Simulation summary

- monoclinic W5Mo7 [P2/m]: DFT (r2SCAN) Mo–Mo nearest-neighbor distance 2.73 Å, shortest W–Mo distance 2.73 Å, W–W nearest-neighbor distance 2.74 Å
- monoclinic La3RhCu [P21/c]: DFT (r2SCAN) Cu–Cu nearest-neighbor distance 2.75 Å, shortest La–Rh distance 2.78 Å, shortest La–Cu distance 2.92 Å
- V2Mn3CoGa2 [R3m]: DFT (r2SCAN) shortest Co–Ga distance 2.50 Å, shortest V–Mn distance 2.54 Å, shortest Mn–Ga distance 2.57 Å, shortest V–Co distance 2.57 Å
- trigonal Rb3PbZn2F9 [P-3m1]: DFT (r2SCAN) shortest Zn–F distance 2.01 Å, shortest Pb–F distance 2.40 Å, shortest Rb–F distance 2.96 Å
- trigonal Ba3Mg2Ag4Zn2 [P-3m1]: DFT (r2SCAN) shortest Ag–Zn distance 2.71 Å, shortest Mg–Ag distance 2.75 Å, shortest Ba–Ag distance 3.44 Å
- monoclinic Sr6SbP2I3 [C2/m]: r2SCAN+rVV10 shortest Sr–P distance 3.03 Å, shortest Sr–Sb distance 3.21 Å, shortest Sr–I distance 3.44 Å
- monoclinic CaCoTeO5 [C2/c]: r2SCAN+U shortest Te–O distance 1.89 Å, shortest Co–O distance 1.93 Å, shortest Ca–O distance 2.41 Å
- monoclinic C6H14N8O4 [P21/c]: r2SCAN+rVV10 shortest H–N distance 1.01 Å, shortest C–O distance 1.25 Å, shortest C–N distance 1.33 Å
- trigonal SrPdRuO6 [P312]: DFT (r2SCAN) shortest Ru–O distance 1.92 Å, shortest Pd–O distance 1.98 Å, shortest Sr–O distance 2.52 Å
- Y8C4O3 [C2/m]: DFT (r2SCAN) shortest Y–C distance 2.41 Å, shortest Y–O distance 2.49 Å
- Na2ZrSi4O11 [C2/c]: DFT (r2SCAN) shortest Si–O distance 1.60 Å, shortest Zr–O distance 2.06 Å, shortest Na–O distance 2.34 Å
- CaCuZn2 [R3m]: DFT (r2SCAN) shortest Cu–Zn distance 2.46 Å, Zn–Zn nearest-neighbor distance 2.53 Å, shortest Ca–Cu distance 2.90 Å